Computed values

When KEuGeS4 (P21) is calculated with DFT-PBEsol, the spin moment of Eu is 6.36 μB.